## orthorhombic terbium vanadium boride TbVB₄ [Pbam, #55]
r2SCAN results
formation energy: -0.77 eV per atom

## trigonal Zn₆SSeTe₄ [P3m1, #156]
BEEF-vdW results
remark: doubtful: it includes the strain energy of another functional's geometry
formation energy: -0.52 eV per atom

## monoclinic lanthanum manganese fluoride LaMnF₆ [P2₁/m, #11]
r²SCAN+U results
formation energy: -3.61 eV per atom

## BaRu2Ge2 [I4/mmm]
r2SCAN results
formation energy: -0.51 eV per atom